First-principles data

We ran PBE+U on Ba3SrNi2O6 (space group Cc) and found that its magnetic moment is 0.00 μB per formula unit.

We ran r2SCAN+U+rVV10 on VCl2F2 (space group P2/c) and found that its net magnetic moment is 1.0 μB/formula unit.

We ran r2SCAN+rVV10 on Th2NiPtSn2 (space group P-4m2) and found that its net moment per formula unit is 0.00 μB.

We ran r2SCAN+U on Lu2MoO6 (space group P321) and found that its net moment is 0.00 μB/formula unit.

We ran HSE06 hybrid DFT on stannite-type CuZn2InS4 and found that its net moment is 0.00 μB per formula unit.

We ran r2SCAN meta-GGA on RbLi2YF6 (space group P4/mmm) and found that its net magnetic moment per formula unit is 0.00 μB.

When Zr5CoGa3 (space group P63/mcm) is calculated with DFT (PBE), the magnetic moment per formula unit is 0.00 μB.

We ran r2SCAN meta-GGA on K3Li(SO4)2 (space group P-3m1) and found that its net moment per formula unit is 0.00 μB.

When La5AuGa2 (space group I4/mcm) is calculated with r2SCAN meta-GGA, the net magnetic moment is 0.84 μB per formula unit.

When spinel CdFe2O4 (space group Fd-3m) is calculated with HSE06 hybrid DFT, the net moment per formula unit is 0.00 μB.

We ran r2SCAN+rVV10 on (SF6)(F2) (space group P-1) and found that its net magnetic moment is 0.00 μB/formula unit.

We ran r2SCAN meta-GGA on calcium hafnium oxide (CaHfO3) (space group R3c) and found that its net magnetic moment per formula unit is 0.00 μB.

We ran r2SCAN meta-GGA on ArKTeF7 (space group Cmcm) and found that its net magnetic moment is 0.00 μB per formula unit.

We ran r2SCAN+D4 on LaS3 (space group Cmcm) and found that its total magnetic moment is 0.00 μB per formula unit.

We ran PBEsol+SOC on CrRuFeAl (space group F-43m) (remark: another spin order may be lower) and found that its total spin moment is 0.97 μB per formula unit.

We ran OFR2 on Fe2NiSi (space group Fm-3m) and found that its net moment is 3.2 μB per formula unit.